DFT results

Calculations on HfScB4 (0 0 1) [C2/m] with DFT (PBEsol) yield a specific surface energy of 2.9 J/m2.